Simulation summary

Compound & Space group & Method & Formation energy [eV/atom] \\
\hline
rhombohedral AuGaS2 & R-3m, #166 & PET-OMAD-S (machine-learned potential) & -0.41 \\